First-principles data

BiSc5Te4 [Immm] by r2SCAN+rVV10 -> λ at the reflectance dip 570 nm, reflectance at the dip minimum 26 %
SrAg2F4 [Cmmm] by r2SCAN + SOC -> r2SCAN+SOC band gap 1.47 eV
MoRh6Pd [P4/mmm, tetragonal] by r²SCAN -> perceptual lightness L* 89, CIE 1976 a* coordinate 0.00, yellowness (b*) 1, C*_ab 1
Bi2O2(SO4) [C2/c, monoclinic], interstitial O, in the growth that favours it most by r2SCAN with HSE06 band edges -> defect formation energy with E_F halfway between the VBM and CBM 2.03 eV